| Formula | Space group | Method | Zero-frequency electronic refractive index | High-frequency dielectric constant | Refractive index at 589 nm | Long-wavelength birefringence | Birefringence (λ = 589 nm) | Threshold energy for direct absorption of 1 per micrometer [eV] |
|---|---|---|---|---|---|---|---|---|
| Sr2FeScAsO3 | P4/nmm | r2SCAN shifted to the HSE06 gap | 2.62 | 6.88 | 3.29 | 0.442 | 1.523 | 1.32 |